DFT results

| Formula | Space group | Case | lab value | Theory | Remark | Result |
|---|---|---|---|---|---|---|
| MgO | - | aluminum-nitrogen pair (Al_Mg–N_O) | - | HSE06 | - | net spin moment at charge +2 2 Bohr magnetons; net spin moment at charge +1 1 Bohr magnetons; net spin moment at charge 0 0 Bohr magnetons |
| Sn3PO4F3 | P1 | at the lattice parameters of Ge3PO4F3 | - | r2SCAN | - | min. optical phonon freq. at Γ (imag. as negative) 58.67 cm⁻¹; ⟨ε_∞⟩ 3.583; n_∞ (orientational average) 1.893 |
| MnCoTe2 | P-4m2 | - | - | r²SCAN+rVV10 | - | worst-axis ρ_0λ 375 ×10⁻¹⁶ Ω m² |
| InZrAg2 | Fm-3m | - | - | r2SCAN | - | interband part of Im ε(ω) at a photon energy of 3 eV 13; interband part of Im ε(ω) at a photon energy of 5 eV 12 |
| RuAcAsH | P4/nmm | - | - | r2SCAN | - | E_f -0.87 eV per atom |
| glassy ZrO₂-Al₂O₃-TiO₂-SiO₂ (24.3 mol% TiO₂, 19.7 mol% SiO₂ and 15.6 mol% Al₂O₃, balance ZrO₂) | - | - | - | r²SCAN+rVV10 | a learned potential made the glass; this method failed its lab check; its conductivities tend to be low | κ_AF(600 K) 1.21 W m-1 K-1 |
| BeRh2Ge | Fm-3m | - | - | r²SCAN+rVV10 | - | bulk modulus 236 GPa |
| KLiSO4 | P31c | - | - | r2SCAN | - | nearest-neighbour S–O distance 1.48 Å; nearest-neighbour Li–O distance 1.90 Å; nearest-neighbour K–O distance 2.84 Å |
| Cu2HgSnTe3S | Cm | - | - | HSE06 | - | valence band complexity factor N_v*K* from HSE06 0.8; hole mass m_h along the lowest-mass direction with the HSE06 hybrid functional 0.23 m₀; m_h* in the heaviest direction (HSE06) 0.85 m₀; smallest HSE06 direct gap between the top two valence bands near the band edge 0.04 eV; assured N_v*K* for holes (HSE06) 0.8; assured HSE06 hole DOS effective mass 0.36 m₀ |
| Al4Na14O13 | P21/c | - | - | r²SCAN shifted to the HSE06 gap | - | refractive index at 589 nm for light polarized at 21° to a 1.57; n(589 nm) at 51° from c 1.58; refractive index n along [010] at λ = 589 nm 1.59 |
| V2O3 | P-1 | - | V2O3 (R-3c): formation enthalpy -1238 kJ/mol (298 K) | r²SCAN+U | - | E_f -2.49 eV per atom |
| a-Hf0.79Ta0.21O2.105 | - | - | - | r²SCAN+rVV10 | a learned potential made the glass; this method failed its lab check; its conductivities tend to be low | κ_AF(100 K) 0.390 W m-1 K-1; κ_AF(150 K) 0.534 W m-1 K-1; κ_AF(200 K) 0.644 W m-1 K-1; κ_AF(250 K) 0.727 W m-1 K-1; κ_AF(400 K) 0.863 W m-1 K-1; κ_AF(500 K) 0.907 W m-1 K-1 |
| In3ZnPd4 | P4/mmm | - | - | r2SCAN | - | mean Pd Bader volume 18.1 Å3; mean Zn Bader volume 12.0 Å3; mean In Bader volume 16.0 Å3 |
| SiC | P-6m2 | -0.5% uniaxial strain along [11-20] | unstrained SiC (4H, P63mc): thermal conductivity 345 W/(m K) (single crystal, along c, 300 K, semi-insulating); unstrained SiC (hexagonal α, P63mc): thermal conductivity 490 W/(m K) (single crystal, in the basal plane, 298 K); unstrained SiC (phase not stated): thermal conductivity 4.9 W/(cm K), or 490 W/(m K) (substrate) | r²SCAN+rVV10 | - | min. optical phonon freq. at Γ (imag. as negative) 61.88 cm⁻¹; mean phonon thermal conductivity κ_ph at a temperature of 300 K 82.09 W m-1 K-1; κ_L (⊥ c, 300 K) 120.8 W m-1 K-1; lattice thermal conductivity in the c direction at 300 K 4.734 W m-1 K-1; mean phonon thermal conductivity κ_ph at 300 K, excluding phonon-isotope scattering 83.88 W m-1 K-1 |
| Co2Na3SbO6 | C2/m | - | - | r²SCAN+U | - | phonon cutoff frequency 621 cm⁻¹; highest Γ-point LO phonon wavenumber 621 cm⁻¹; average phonon wavenumber 322 cm⁻¹; T_D derived from the average phonon frequency 618 K; maximum phonon gap 0 cm⁻¹; zero-point energy correction 59.9 meV per atom |
| Ag2SrTe2 | P-3m1 | (10-12) face, Te termination above Ag | - | r²SCAN+rVV10 | - | theoretical surface bandgap E_g 1.38 eV |